r²SCAN gives Heusler Fe2CrAl an integrated solar absorptance A_sol of an optically flat surface of 40 %, a visible light transmittance of a film 10 nm thick of 19 %, a localized surface plasmon resonance quality factor −ε_1/ε_2 at 532 nm of 0.00 and a power reflection coefficient at 532 nm of 54 %.